Calculated properties

Sn3C2Ge (P63mc) was studied in PBEsol, where its volume of the unit cell equals 234.0 Å³ and its number of formula units Z equals 2.

(SOCl2)(PO2Cl3) (P1) was studied in r2SCAN+D4, where its volume of the unit cell (10 atoms) equals 230.9 Å³.

CsK2Au3As2 (R-3m) was studied in r2SCAN, where its volume of the unit cell (hexagonal axes, 24 atoms) equals 700.8 Å³ and its volume per atom equals 29.20 Å³.

Within r2SCAN, Al6B (Cmcm) is found to have a volume of the unit cell of 409.9 Å³ and a number of atoms in the cell of 28.